First-principles data

Task: estimate the DFT-HSE06 result for Nb₂PS₁₀ in P2₁2₁2, No. 18.
Answer: theoretical layer band gap 2.67 eV

Task: estimate the DFT-HSE06 result for SiP in R-3m.
Answer: theoretical layer band gap 2.40 eV

Task: estimate the DFT-HSE06 result for La2(C3H2O6)3·6H2O in R32.
Answer: theoretical layer band gap 5.89 eV

Q: What does r2SCAN+rVV10 give for TaS₂ in P6₃/mmc, No. 194 (layer: kind 1 of 2)?
A: The theoretical layer band gap is 0.00 eV.

Q: What does r2SCAN+rVV10 give for CuAsTe₂ in Pnma, No. 62?
A: The theoretical layer band gap is 0.00 eV.

Q: What does DFT-HSE06 give for C₁₀H₁₁CoNO₈ in P2₁, No. 4?
A: The theoretical layer band gap is 2.98 eV.

Q: What does DFT-HSE06 give for Ga₂S₃ in R3̄m, No. 166?
A: The theoretical layer band gap is 1.32 eV.

Task: estimate the DFT-HSE06 result for MgGeF₄ in C2, No. 5.
Answer: theoretical layer band gap 6.64 eV